Simulation summary

tetragonal Sb$_3$SnZr$_2$ (space group No. 115)
functional: DFT-PBEsol
resistivity at 300 K: 35.8 μΩ cm